Calculated properties

MgInGaO4 [R3m], -3% biaxial strain in the (0001) plane, other dimensions held by HSE06 -> computed lowest direct bandgap 4.269 eV
Rb3YPu2Se6 [C2/m, #12] by r2SCAN+rVV10 -> energy above the hull (EAH) 0.0 meV/atom, E_coh 4.43 eV atom⁻¹, density 5.79 g/cm3
TaPd3Zn2 [P4/mmm, #123] by r2SCAN -> Fermi-level density of states 0.37 per eV per atom
Mg2Pt3Zn2 [C2/m, #12] by r2SCAN -> bulk resistivity times mean free path along the axis where the product is largest 13.1 ×10⁻¹⁶ Ω m²